Simulation summary

Compound  Space group  Functional  Enthalpy of formation [eV/atom]
C₈H₈CuN₄NaO₂Se₄  P2₁/c  r2SCAN+rVV10  -0.20